{"formula": "HfO2", "sg": "Pca21", "case": "vacancy of Hf next to interstitial H", "xc": "r²SCAN", "remark": "the host may rearrange around v_Hf–H_i(+1); v_Hf(0) can rearrange into a lower defect; the host may rearrange around v_Hf(0); v_Hf can rearrange into a lower defect", "binding energy of the complex for (Vac_{Hf}–H_{i})[1+] formed from Vac_{Hf}[0] + H_{i}[1+] (positive = bound) [eV]": 1.34}
{"formula": "4H-CSi", "sg": "P6_3mc", "case": "As_{Si}-B_{C} complex", "xc": "HSE06", "binding energy of the complex for (As_{Si}–B_{C})[1+] formed from As_{Si}[1+] + B_{C}[0] (positive = bound) [eV]": 0.75, "binding energy of the complex for (As_{Si}–B_{C})[0] formed from As_{Si}[1+] + B_{C}[1−] (positive = bound) [eV]": 1.27}
{"formula": "zircon (O4SiZr)", "case": "N_{O}-P_{Si} complex", "xc": "HSE06", "remark": "some electrons of P_Si(-3) may be the host's own", "binding energy of the complex for Fermi level at the host's own trapped electron's level (positive = bound) [eV]": -0.10}
{"formula": "zinc blende AsGa", "case": "Mg_{Ga}-Te_{As} complex", "xc": "HSE06", "binding energy of the complex for Fermi level at the valence band maximum (positive = bound) [eV]": 0.46, "binding energy of the complex for Fermi level in the middle of the gap (positive = bound) [eV]": 0.46, "binding energy of the complex for Fermi level at the conduction band minimum (positive = bound) [eV]": 0.46, "binding energy of the complex for neutral pair from neutral constituents (positive = bound) [eV]": 1.81}
{"formula": "zinc blende SeZn", "sg": "F-43m", "case": "Al_{Zn}-Cl_{Se} complex", "xc": "HSE06", "remark": "the host may rearrange around Al_Zn–Cl_Se(0)", "binding energy of the complex for Fermi level at the conduction band minimum (positive = bound) [eV]": 0.19, "binding energy of the complex for neutral pair from neutral constituents (positive = bound) [eV]": 0.19}
{"formula": "corundum (Al2O3)", "case": "Ca_{Al}-La_{Al} complex", "xc": "HSE06", "remark": "the host may rearrange around Ca_Al–La_Al(+1)", "binding energy of the complex for (Ca_{Al}–La_{Al})[1+] formed from Ca_{Al}[0] + La_{Al}[1+] (positive = bound) [eV]": 0.67}
{"formula": "α-quartz O2Si", "case": "C_{Si}-Vac_{Si} complex", "xc": "PBE0", "remark": "C_Si–v_Si(-3) may not be converged; C_Si–v_Si can rearrange into a lower defect; v_Si(-3) may not be converged", "binding energy of the complex for (C_{Si}–Vac_{Si})[3−] formed from C_{Si}[0] + Vac_{Si}[3−] (positive = bound) [eV]": 1.07}
{"formula": "m-O2Zr", "case": "Hf_{Zr}-Vac_{O} complex", "xc": "HSE06", "binding energy of the complex for (Hf_{Zr}–Vac_{O})[2+] formed from Hf_{Zr}[0] + Vac_{O}[2+] (positive = bound) [eV]": 0.01, "binding energy of the complex for (Hf_{Zr}–Vac_{O})[1+] formed from Hf_{Zr}[0] + Vac_{O}[1+] (positive = bound) [eV]": -0.04, "binding energy of the complex for (Hf_{Zr}–Vac_{O})[0] formed from Hf_{Zr}[0] + Vac_{O}[0] (positive = bound) [eV]": -0.03, "binding energy of the complex for (Hf_{Zr}–Vac_{O})[1−] formed from Hf_{Zr}[0] + Vac_{O}[1−] (positive = bound) [eV]": -0.04}
{"formula": "hexagonal La2O3", "case": "F_{O}-Vac_{O} complex", "xc": "HSE06", "binding energy of the complex for Fermi level at the host's own trapped hole's level (positive = bound) [eV]": -0.42, "binding energy of the complex for Fermi level in the middle of the gap (positive = bound) [eV]": -0.42}
{"formula": "BN", "sg": "F-43m", "case": "Si_{B}-Vac_{B} complex", "xc": "HSE06", "binding energy of the complex for (Si_{B}–Vac_{B})[1+] formed from Si_{B}[1+] + Vac_{B}[0] (positive = bound) [eV]": 0.30, "binding energy of the complex for (Si_{B}–Vac_{B})[0] formed from Si_{B}[1+] + Vac_{B}[1−] (positive = bound) [eV]": 1.40, "binding energy of the complex for (Si_{B}–Vac_{B})[1−] formed from Si_{B}[1+] + Vac_{B}[2−] (positive = bound) [eV]": 2.14}
{"formula": "wurtzite OZn", "case": "Cu_{Zn}-Zn_{i} complex", "xc": "PBE0", "remark": "Cu_Zn–Zn_i(+2) has rearranged away from the named sites", "binding energy of the complex for (Cu_{Zn}–Zn_{i})[2+] formed from Cu_{Zn}[0] + Zn_{i}[2+] (positive = bound) [eV]": 0.59}
{"formula": "wurtzite GaN", "sg": "P6_3mc", "case": "Cd_{Ga}-Si_{Ga} complex", "xc": "HSE06", "binding energy of the complex for (Cd_{Ga}–Si_{Ga})[1+] formed from Cd_{Ga}[0] + Si_{Ga}[1+] (positive = bound) [eV]": 0.25, "binding energy of the complex for (Cd_{Ga}–Si_{Ga})[0] formed from Cd_{Ga}[1−] + Si_{Ga}[1+] (positive = bound) [eV]": 0.62}
{"formula": "B1 MgO", "case": "Li_{Mg}-Na_{Mg} complex", "xc": "r²SCAN", "binding energy of the complex for (Li_{Mg}–Na_{Mg})[2−] formed from Li_{Mg}[1−] + Na_{Mg}[1−] (positive = bound) [eV]": -0.47}
{"formula": "HfO4Zr", "sg": "Pc", "case": "Ta_{Hf}-Vac_{Zr} complex, long-range-ordered alloy", "xc": "PBE0", "remark": "some electrons of Ta_Hf–v_Zr(-7) may be the host's own; Ta_Hf–v_Zr(-7) may not be converged; Ta_Hf–v_Zr can rearrange into a lower defect; some electrons of Ta_Hf(-3) may be the host's own; v_Zr can rearrange into a lower defect", "binding energy of the complex for (Ta_{Hf}–Vac_{Zr})[7−] formed from Ta_{Hf}[3−] + Vac_{Zr}[4−] (positive = bound) [eV]": -0.99}
{"formula": "β-Ga2O3", "sg": "C2/m", "case": "Fe_{Ga}-S_{O} complex", "xc": "r²SCAN", "remark": "Fe_Ga–S_O(+4) may not be converged; S_O(+4) may not be converged; the host may rearrange around S_O(+4)", "binding energy of the complex for (Fe_{Ga}–S_{O})[4+] formed from Fe_{Ga}[0] + S_{O}[4+] (positive = bound) [eV]": 0.24}
{"formula": "α-OSn", "sg": "P4/nmm", "case": "F_{O}-N_{O} complex", "xc": "r²SCAN", "binding energy of the complex for (F_{O}–N_{O})[0] formed from F_{O}[1+] + N_{O}[1−] (positive = bound) [eV]": 0.29}
{"formula": "bixbyite In2O3", "sg": "Ia-3", "case": "C_{O}-Ga_{In} complex", "xc": "PBE0", "binding energy of the complex for (C_{O}–Ga_{In})[2+] formed from C_{O}[2+] + Ga_{In}[0] (positive = bound) [eV]": 1.15}
{"formula": "diamond cubic Si", "sg": "Fd-3m", "case": "P_{Si}-Si_{i} complex", "xc": "r²SCAN", "remark": "P_Si–Si_i(+1) has rearranged away from the named sites", "binding energy of the complex for (P_{Si}–Si_{i})[1+] formed from P_{Si}[1+] + Si_{i}[0] (positive = bound) [eV]": 0.71}
{"formula": "sphalerite TeZn", "case": "P_{Te}-Vac_{Zn} complex", "xc": "HSE06", "remark": "the host may rearrange around P_Te–v_Zn(+1); P_Te–v_Zn can rearrange into a lower defect", "binding energy of the complex for (P_{Te}–Vac_{Zn})[1+] formed from P_{Te}[1−] + Vac_{Zn}[0] + 2 h⁺ (positive = bound) [eV]": 1.07}
{"formula": "hafnon (HfO4Si)", "case": "F_{O}-Vac_{Hf} complex", "xc": "PBE0", "remark": "the host may rearrange around F_O–v_Hf(+1)", "binding energy of the complex for (F_{O}–Vac_{Hf})[1+] formed from F_{O}[1+] + Vac_{Hf}[0] (positive = bound) [eV]": 1.36}
{"formula": "2H-S2W", "sg": "P6_3/mmc", "case": "N_{S}-Vac_{W} complex", "xc": "HSE06", "remark": "N_S–v_W(-3) may not be converged", "binding energy of the complex for (N_{S}–Vac_{W})[3−] formed from N_{S}[1−] + Vac_{W}[2−] (positive = bound) [eV]": -1.01}
{"formula": "InGaZnO4", "sg": "P2/m", "case": "vacancy of In next to interstitial H, an ordered alloy", "xc": "HSE06", "binding energy of the complex for (Vac_{In}–H_{i})[1−] formed from Vac_{In}[2−] + H_{i}[1+] (positive = bound) [eV]": 2.22, "binding energy of the complex for (Vac_{In}–H_{i})[2−] formed from Vac_{In}[3−] + H_{i}[1+] (positive = bound) [eV]": 2.42}
{"formula": "β-N4Si3", "case": "Al_{Si}-C_{N} complex", "xc": "PBE0", "binding energy of the complex for (Al_{Si}–C_{N})[1+] formed from Al_{Si}[0] + C_{N}[1+] (positive = bound) [eV]": 0.01, "binding energy of the complex for (Al_{Si}–C_{N})[0] formed from Al_{Si}[1−] + C_{N}[1+] (positive = bound) [eV]": 0.38, "binding energy of the complex for (Al_{Si}–C_{N})[1−] formed from Al_{Si}[1−] + C_{N}[0] (positive = bound) [eV]": -0.44, "binding energy of the complex for (Al_{Si}–C_{N})[2−] formed from Al_{Si}[1−] + C_{N}[1−] (positive = bound) [eV]": -1.37}
{"formula": "wurtzite AlN", "sg": "P63mc", "case": "Si on Al's site next to Si on Al's site", "xc": "PBE0", "binding energy of the complex for (Si_{Al}–Si_{Al})[2+] formed from Si_{Al}[1+] + Si_{Al}[1+] (positive = bound) [eV]": -0.63, "binding energy of the complex for (Si_{Al}–Si_{Al})[0] formed from Si_{Al}[1−] + Si_{Al}[1+] (positive = bound) [eV]": 0.81}
{"formula": "2H-Se2W", "sg": "P6_3/mmc", "case": "N_{Se}-O_{Se} complex", "xc": "HSE06", "binding energy of the complex for Fermi level at the valence band maximum (positive = bound) [eV]": 0.03, "binding energy of the complex for Fermi level in the middle of the gap (positive = bound) [eV]": 0.18, "binding energy of the complex for Fermi level at the conduction band minimum (positive = bound) [eV]": 0.18, "binding energy of the complex for neutral pair from neutral constituents (positive = bound) [eV]": 0.03}
{"formula": "CuAu-I ordered As2GaIn", "sg": "P-4m2", "case": "Si_{Ga}-Sn_{In} complex, long-range-ordered alloy", "xc": "HSE06", "binding energy of the complex for (Si_{Ga}–Sn_{In})[2+] formed from Si_{Ga}[1+] + Sn_{In}[1+] (positive = bound) [eV]": -0.27}
{"formula": "cubic AsB", "case": "As_{B}-Be_{B} complex", "xc": "HSE06", "binding energy of the complex for (As_{B}–Be_{B})[1+] formed from As_{B}[2+] + Be_{B}[1−] (positive = bound) [eV]": 0.91, "binding energy of the complex for (As_{B}–Be_{B})[0] formed from As_{B}[1+] + Be_{B}[1−] (positive = bound) [eV]": 0.52, "binding energy of the complex for (As_{B}–Be_{B})[1−] formed from As_{B}[0] + Be_{B}[1−] (positive = bound) [eV]": 0.18}
{"formula": "anatase (O2Ti)", "case": "F_{O}-F_{O} complex", "xc": "HSE06", "binding energy of the complex for Fermi level at the host's own trapped hole's level (positive = bound) [eV]": -0.06, "binding energy of the complex for Fermi level in the middle of the gap (positive = bound) [eV]": -0.06, "binding energy of the complex for Fermi level at the conduction band minimum (positive = bound) [eV]": -0.06, "binding energy of the complex for neutral pair from neutral constituents (positive = bound) [eV]": -0.06}
{"formula": "fluorite CaF2", "case": "La_{Ca}-Na_{Ca} complex", "xc": "r²SCAN", "remark": "the host may rearrange around La_Ca–Na_Ca(-2); the host may rearrange around La_Ca(-1)", "binding energy of the complex for (La_{Ca}–Na_{Ca})[2−] formed from La_{Ca}[1−] + Na_{Ca}[1−] (positive = bound) [eV]": -0.24}